{"formula": "BaPb2MgO (barium lead magnesium oxide)", "sg": "P4/mmm, #123", "xc": "WC", "lowest zone-center optical phonon frequency (negative if imaginary) [cm-1]": -65.73}
{"formula": "MgZrPdCu intermetallic", "sg": "F-43m, #216", "xc": "PET-OMat-S (machine-learned potential)", "K_0 [GPa]": 109}
{"formula": "La2CoIn intermetallic", "sg": "Cmcm, #63", "xc": "PET-OMat-S (machine-learned potential)", "K_0 [GPa]": 41}
{"formula": "Hf4MnCu intermetallic", "sg": "P4/mmm, #123", "case": "-0.5% [100] uniaxial strain", "xc": "PBEsol", "atomic volume [Å^3/atom]": 17.7}
{"formula": "Fr3K2AgSbP", "sg": "R3m, #160", "xc": "r2SCAN", "Debye temperature from elastic wave velocities [K]": 116.7}
{"formula": "LiNbRhIn intermetallic", "sg": "F-43m, #216", "xc": "HSE06", "calculated band-gap energy [eV]": 1.11}
{"formula": "NbRh4Pt4", "sg": "I4/mmm", "xc": "r2SCAN", "G-modulus [GPa]": 130, "Young's modulus [GPa]": 335, "Poisson's ratio σ": 0.29, "density [g/cc]": 16.1, "incompressibility K [GPa]": 270, "A_U": 0.24}
{"formula": "Ag14ZnSb (silver zinc antimonide)", "sg": "Amm2, #38", "xc": "r2SCAN", "calculated fundamental gap including spin–orbit effects [eV]": 0.00}
{"formula": "Ca3Ga2As4 (calcium gallium arsenide)", "sg": "Pnnm, #58", "xc": "r2SCAN", "n-type DOS effective mass [m_e]": 0.15, "N_c at 300 K [per cm³]": 1.4e+18, "energy separation between the two lowest conduction bands [eV]": 0.05, "m_h [m_e]": 0.36, "hole density-of-states effective mass [m_e]": 0.43, "effective density of states at the valence band edge at 300 K [per cm³]": 7.1e+18}
{"formula": "KCuPuS3", "sg": "Cmcm", "xc": "HSE06", "calculated smallest direct gap [eV]": 1.52}
{"formula": "AgScSeS", "sg": "R3m, #160", "xc": "r2SCAN", "wavenumber of the most intense Raman band [cm-1]": 50, "percentage contribution of the strongest mode to the total integrated Raman intensity": 49, "scattering efficiency of the strongest Raman line [×10⁻⁹ per cm per sr]": 3000, "total Raman scattering efficiency [×10⁻⁹ per cm per sr]": 6100, "average electronic contribution to the dielectric constant": 8.02}
{"formula": "Ti5PS4", "sg": "P-6m2", "case": "(10-13) surface", "xc": "PBEsol", "surface energy γ [J/m^2]": 1.72}
{"formula": "SrAuSb (strontium gold antimonide)", "sg": "P-6m2, #187", "case": "uniaxially strained by +1.6% along [11-20], zero transverse strain", "xc": "PBEsol", "electronic density of states near the Fermi level (within about 0.2 eV) [states/eV per atom]": 0.180, "strain energy E_s [meV per atom]": 2.621, "σ (uniaxial, tension positive) [GPa]": 1.988}
{"formula": "MgCdZn2Se4 (magnesium cadmium zinc selenide)", "sg": "I-42m, #121", "xc": "r2SCAN", "r2SCAN-calculated gap in the absence of spin-orbit effects [eV]": 1.96}
{"formula": "PdO2", "sg": "Pnnm", "xc": "r2SCAN", "average Bader charge of Pd [e]": 1.57, "average Bader charge of O [e]": -0.78}
{"formula": "MnRhCoZn", "sg": "F-43m", "case": "(110) surface, 4.1 Å film", "xc": "PBEsol", "electronic density of states near the Fermi level (within about 0.2 eV) [states/eV per atom]": 1.237, "spin polarization near the Fermi level [%]": -44.06, "largest atomic spin magnetic moment [Bohr magnetons]": 3.567}
{"formula": "Ti2Ge", "sg": "I4/mcm", "xc": "r2SCAN", "imaginary dielectric function ε_2 (interband only) at 0.5 eV": 38, "imaginary dielectric function ε_2 (interband only) at 0.75 eV": 35, "imaginary dielectric function ε_2 (interband only) at 1 eV": 32, "imaginary dielectric function ε_2 (interband only) at 1.25 eV": 26, "imaginary dielectric function ε_2 (interband only) at 1.5 eV": 22, "imaginary dielectric function ε_2 (interband only) at 2 eV": 22}
{"formula": "vertical CH/PtTeSe heterostructure of monolayers", "xc": "r2SCAN+rVV10", "interlayer binding energy [meV Å⁻²]": 14.1, "interfacial distance [Å]": 2.74, "interface dipole [eV]": -0.204}
{"formula": "Ti2RuAl intermetallic", "sg": "P4/mmm, #123", "xc": "r2SCAN", "avg. Bader vol. (Ti) [Å^3]": 10.7, "avg. Bader vol. (Ru) [Å^3]": 21.4, "avg. Bader vol. (Al) [Å^3]": 17.7}
{"formula": "ZnNb2Se4 (zinc niobium selenide)", "sg": "Pnnm, #58", "case": "spin polarization neglected", "xc": "r2SCAN+rVV10", "density [g/cc]": 6.82, "atomization energy per atom [eV atom⁻¹]": 4.63}
{"formula": "Ca4AgZn3 intermetallic", "sg": "Pmm2, #25", "xc": "r2SCAN", "luminous transmittance of a 10 nm thick film [%]": 47, "width of the hyperbolic region [eV]": 0.00, "mean interband ε″ (800–2500 nm)": 30}
{"formula": "Cu(BF4)2", "sg": "C2/m", "case": "(100) surface, ending in F over B, F and 2 F, from the bulk band edges", "xc": "r2SCAN+rVV10", "E_vac − E_VBM [eV]": 9.55}
{"formula": "Cu2HgGeSeS3", "sg": "Cm, #8", "xc": "r2SCAN + SOC", "valence-band spin splitting [meV]": 5, "conduction-band spin splitting [meV]": 3, "spin-splitting strength α in the conduction band [eV Å]": 0.43}
{"formula": "MnNiPd14", "sg": "P4/mmm", "xc": "r2SCAN + SOC", "orbital moment μ_L of Ni for spins parallel to the c axis [Bohr magnetons]": 0.102, "Ni orbital magnetic moment (spin quantization axis along a) [Bohr magnetons]": 0.093}
{"formula": "vertical lanthanum oxychloride/BiClTe heterostructure of monolayers", "xc": "r2SCAN+rVV10", "interlayer binding energy [meV Å⁻²]": 10.2, "interfacial distance [Å]": 3.51, "interface dipole [eV]": -0.0623}
{"formula": "ScHf3Ti2", "sg": "P-62m", "xc": "r2SCAN", "density [g/cc]": 8.87}
{"formula": "Ca2Sb2O2Se3", "sg": "C2/m, #12", "xc": "r2SCAN", "energy separation between the two highest valence bands [eV]": 1.99}
{"formula": "In–Ga–Zn–O glass (14.3 at.% In, 14.3 at.% Ga, 14.3 at.% Zn and 57.1 at.% O)", "case": "Cu interstitial", "xc": "HSE06", "remark": "this method failed its lab check; a learned potential made the glass", "standard deviation of the (+3/+2) trap level above E_V among sites [eV]": 0.36, "standard deviation of the (+2/+1) trap level above E_V among sites [eV]": 0.23}
{"formula": "Co4PtCu intermetallic", "sg": "P-6, #174", "xc": "EAM (force field)", "lowest zone-center optical phonon frequency (negative if imaginary) [cm-1]": 115.2}
{"formula": "Hf5Ge3 (hafnium germanide)", "sg": "P63/mcm, #193", "xc": "r2SCAN", "thermal pressure coefficient along the a axis at 300 K [MPa/K]": 2.8, "∂P_b/∂T at constant strain at 300 K [MPa/K]": 2.8, "thermal pressure coefficient along the c axis at 300 K [MPa/K]": 4.0}
{"formula": "Ca2Ni3ZnP4 (calcium nickel zinc phosphide)", "sg": "P-4m2, #115", "xc": "r2SCAN", "real dielectric function ε_1(633 nm)": -1.1, "optical dielectric constant (imaginary part, 633 nm)": 8.6}
{"formula": "Ba2WS5 (barium tungsten sulfide)", "sg": "I4mm, #107", "case": "electrons in the conduction band", "xc": "r2SCAN + SOC", "remark": "The undoped crystal's own electrons and holes change the coefficient by 10 μV/K or more up to 10¹⁸ per cm³ at 600 K and up to 10¹⁹ at 900 K, and the second set's often at heavier doping and lower temperature too. Those values hang on the gap, and on giving electrons and holes the same relaxation time. r2SCAN usually makes a gap too narrow. HSE06 gives these bands a gap of 1.20 eV", "maximum PF/τ at 300 K [×10¹⁰ W/(m K² s)]": 4.7, "maximum PF/τ at 600 K [×10¹⁰ W/(m K² s)]": 12, "maximum PF/τ at 900 K [×10¹⁰ W/(m K² s)]": 20}